| Formula | Symmetry | System | Functional | Remark | Result | measured |
|---|---|---|---|---|---|---|
| cubic CuMgP | F-43m | - | DFT (r2SCAN) | - | compression modulus 87 GPa | - |
| tetragonal RuNiLa2B2N2 | P-4m2 | - | DFT (r2SCAN) | - | orbital-resolved DOS at E_F for La 5d (eV⁻¹ per La atom) 0.28; orbital-resolved DOS at E_F for La 4f (eV⁻¹ per La atom) 0.042; orbital-resolved DOS at E_F for Ni 3d (eV⁻¹ per Ni atom) 0.19; orbital-resolved DOS at E_F for Ru 4d (eV⁻¹ per Ru atom) 0.34; orbital-resolved DOS at E_F for B 2p (eV⁻¹ per B atom) 0.24; orbital-resolved DOS at E_F for N 2p (eV⁻¹ per N atom) 0.077 | - |
| orthorhombic Mo13Al3 | Amm2 | - | DFT-PBEsol | - | V/N 15.2 Å^3/atom | - |
| orthorhombic Pt3Cs2S4 | Fmmm | - | r2SCAN+SOC | - | ratio of electrical conductivity to relaxation time at 900 K without doping 0.00020 ×10¹⁸ per Ω m s | - |
| cubic MgPbRb2F6 | Fm-3m | - | DFT (r2SCAN) | - | per-atom electron population of the occupied Rb(4p) states 6.0; occupied Rb 4p band center relative to the valence band maximum -8.76 eV; per-atom electron population of the occupied Pb(6s) states 1.9; occupied Pb 6s band center relative to the valence band maximum -4.29 eV; per-atom electron population of the occupied Pb(6p) states 0.7; occupied Pb 6p band center relative to the valence band maximum -3.55 eV | - |
| triclinic Cr2MgF12 | P-1 | - | r2SCAN+U+rVV10 | - | second-order elastic constant C11 43.8 GPa; second-order elastic constant C12 15.8 GPa; second-order elastic constant C13 10.9 GPa; second-order elastic constant C22 75.5 GPa; second-order elastic constant C23 18.2 GPa; second-order elastic constant C33 41.6 GPa | - |
| tetragonal Bi2InLa | P4/mmm | - | r2SCAN+rVV10 | - | DOS at E_F with SOC 0.50 per eV per atom | - |
| monoclinic CoI2O6 | P21 | - | DFT (r2SCAN) | - | ⟨q_Bader⟩(Co) 1.48 e; ⟨q_Bader⟩(I) 2.70 e; ⟨q_Bader⟩(O) -1.15 e | - |
| monoclinic HgFr2Po2 | C2/m | - | r2SCAN shifted to the HSE06 gap+SOC | - | refractive index along the b axis at 589 nm 2.43; refractive index (589 nm, 25° from c) 2.53; refractive index n at 42° from [100] (λ = 589 nm) 4.41 | - |
| monoclinic CsCdS3C3N3 | P21/c | - | r2SCAN shifted to the HSE06 gap | - | long-wavelength refractive index 1.86; optical dielectric constant 3.45; n(589 nm) 1.91; long-wavelength refractive-index anisotropy 0.272; optical birefringence at 589 nm 0.307; Abbe number V_d 22 | - |
| trigonal Ta2ZnO6 | P321 | at 300 K | DFT (r2SCAN) | - | cutoff frequency for 50% of the phonon heat transport in 100 nm grains 70 cm⁻¹; cutoff frequency for 90% of the phonon heat transport in 100 nm grains 236 cm⁻¹ | - |
| tetragonal Ca8As5I | I-4 | - | r2SCAN+rVV10 | - | average Bader volume per Ca atom 14.7 Å3; average Bader volume per As atom 41.0 Å3; average Bader volume per I atom 42.2 Å3 | - |
| monoclinic TiP4O12 | C2/c | - | DFT (r2SCAN) | - | hole effective mass along the c axis 3.0 m_e; hole effective mass along [010] 18 m_e | - |
| rhombohedral ZnO | R3m | - | DFT (r2SCAN) | - | modulus of elasticity in shear 41.6 GPa; E-modulus 114 GPa; Poisson's ratio 0.37; crystal density 5.73 g/cm3; bulk modulus (K) 150 GPa; universal elastic anisotropy index 0.60 | ZnO (P63mc): shear modulus = 45.6 GPa (polycrystal, 298 K, density 5700 kg/m3, read from graph), Young's modulus = 123.5 GPa (polycrystal, 298 K), Poisson's ratio = 0.35, density = 5.67 g/cm³ (298 K); ZnO (wurtzite, P63mc): bulk modulus = 144 GPa (single crystal, average computed from measured stiffnesses) |
| hexagonal ordered Ge0.5Si0.5C | P-6m2 | at 4.5 GPa | r2SCANh | - | calculated minimum vertical band gap 2.300 eV | - |
| monoclinic GdOHS | P21/m | - | DFT (r2SCAN) | - | magnetic moment per atom 0.00 μ_B/atom | - |
| monoclinic AuKFrSb | P21/m | - | r2SCAN+rVV10 | - | energy above the ground-state hull 0.0 meV/atom; crystal density 6.43 g/cm3; E_form (SOC) -0.574 eV/atom | - |
| orthorhombic Ni2Hf3Si3 | Cmcm | - | DFT (r2SCAN) | - | per-atom electron population of the occupied Hf(5d) states 3.2; occupied Hf 5d band center relative to the Fermi level -2.54 eV; per-atom electron population of the occupied Ni(3d) states 8.9; occupied Ni 3d band center relative to the Fermi level -2.55 eV; per-atom electron population of the occupied Si(3p) states 3.1; occupied Si 3p band center relative to the Fermi level -3.77 eV | - |
| cubic Rh4FeCuSe8 | F-43m | - | DFT (r2SCAN) | - | modulus of elasticity in shear 38.0 GPa; E-modulus 101 GPa; Poisson's ratio 0.32; crystal density 6.96 g/cm3; bulk modulus (K) 95.5 GPa; universal elastic anisotropy index 0.00 | - |
| BaPd2PtIn4 | R-3m | - | DFT (r2SCAN) | - | orbital-resolved DOS at E_F for Ba 5d (eV⁻¹ per Ba atom) 0.41; orbital-resolved DOS at E_F for Pd 4d (eV⁻¹ per Pd atom) 0.21; orbital-resolved DOS at E_F for Pt 5d (eV⁻¹ per Pt atom) 0.23; orbital-resolved DOS at E_F for In 5s (eV⁻¹ per In atom) 0.061; orbital-resolved DOS at E_F for In 5p (eV⁻¹ per In atom) 0.32 | - |
| rhombohedral Al4B6O15 | R3 | nickel-on-aluminum substitution (NiAl), site 3a at 0 0 0 | r2SCAN with HSE06 band edges | - | spectral width of the emission at room temperature (e⁻ capture, initial q = 0) 0.84 eV | - |
| triclinic PdAgTe3 | P-1 | - | r2SCAN+rVV10 | - | density of states at the Fermi level 0.37 per eV per atom | - |
| amorphous Al0.5P0.5O1.45N0.36 gate dielectric on InGaAs2 | - | - | r2SCAN with hybrid band edges | a learned potential made the glass; this method failed its lab check | electron injection barrier 4.229 eV; hole injection barrier 2.625 eV | - |
| P63/mmc TaS2(0001) on Immm V3B4(001), fit 2 | - | - | r2SCAN+rVV10 | - | ideal work of separation 2.95 J m⁻²; shortest nearest-neighbour distance across the interface 2.30 Å; Φ(TaS2) − Φ(V3B4) 2.09 eV | - |